Computed values

- NaZnPO4 (P2_1/c), point defect Al_Zn, Δμ at the growth limit of lowest defect ΔHf: r2SCAN with HSE06 band edges defect formation enthalpy with the Fermi energy at midgap -0.34 eV
- YB3O6 (Ibam), point defect V_B, Wyckoff position 4b at (0.5, 0, 0.25), most favourable chemical potential limit for the defect: r2SCAN with HSE06 band edges (remark: further charges may be stable) defect formation enthalpy with the Fermi energy at midgap 1.65 eV
- ZnInGaO4 (R3m), point defect La_In, Δμ at the growth limit of lowest defect ΔHf: r2SCAN with HSE06 band edges defect formation enthalpy with the Fermi energy at midgap 1.24 eV
- Si5O(PO4)6 (R-3), point defect Al_Si, Wyckoff position 6c at (0, 0, 0.43), growth conditions giving the defect its lowest formation energy: r2SCAN with HSE06 band edges (remark: further charges may be stable) defect formation enthalpy with the Fermi energy at midgap -0.45 eV
- stannite Cu2CdSiTe4 (I-42m), point defect Cd_Cu, Δμ at the growth limit of lowest defect ΔHf: r2SCAN+rVV10 with HSE06 band edges defect formation enthalpy with the Fermi energy at midgap 0.73 eV
- CaGa2Se4 (I422), point defect H_i, Δμ at the growth limit of lowest defect ΔHf: r2SCAN+rVV10 with HSE06 band edges defect formation enthalpy with the Fermi energy at midgap 1.70 eV
- Ga5P3Se3 (Pmm2), point defect V_P, Wyckoff position 1c at (0.5, 0, 0.75), growth conditions giving the defect its lowest formation energy: r2SCAN with HSE06 band edges (remark: further charges may be stable) defect formation enthalpy with the Fermi energy at midgap 2.45 eV
- Ca5Bi3F (I4/mcm), point defect Sn_Bi, Wyckoff site 4a, (x, y, z) = (0, 0, 0.25), atomic chemical potentials minimizing the defect formation energy: r2SCAN+rVV10 with HSE06 band edges defect formation enthalpy with the Fermi energy at midgap 0.07 eV